Calculations on Co$_3$B$_7$O$_{13}$Br (F222) with r²SCAN+U yield a splitting between the top valence band and the next same-spin band of 0.00 eV. With r²SCAN+U+rVV10, we obtain for Cs$_2$PbCoBr$_6$ (C2/m) a splitting between the top valence band and the next same-spin band of 0.08 eV.